- ordered Hg0.5Zn0.5S (space group I-42d): r2SCAN magnitude of CQ(S) 3.15 MHz, max. NQR freq. (S) 1.61 MHz
- Pu4Sb2AsN2 (space group C2/m): r2SCAN magnitude of CQ(As) 114 MHz, max. NQR freq. (As) 57.2 MHz, N-site Vzz -0.36 ×10²¹ V/m², EFG asymmetry parameter η at the N site 0.37, magnitude of CQ(N) 0.178 MHz, max. NQR freq. (N) 0.151 MHz